Calculated properties

## orthorhombic Cu5Al3 (Cmmm)
PBEsol results
cell volume V (16 atoms): 198.8 Å³
volume per atom: 12.42 Å³

## L10 VPt
PBEsol results
cell volume V (Z = 1): 27.52 Å³
volume per atom: 13.76 Å³